Calculated properties

Task: estimate the rVV10 result for V2S (P4/nmm, #129).
Answer: unit cell volume (Z = 2) 88.51 Å³

Task: estimate the r2SCAN meta-GGA result for Sc15Ta16O60(AsO4) (C2, #5).
Answer: conventional cell volume (Z = 2) 2241 Å³

Task: estimate the r2SCAN+U result for KWF6 (Immm, #71).
Answer: unit cell volume (Z = 2) 374.7 Å³

Q: What does r2SCAN meta-GGA give for rocksalt hafnium carbide?
A: The volume of the unit cell (Z = 4) is 99.51 Å³.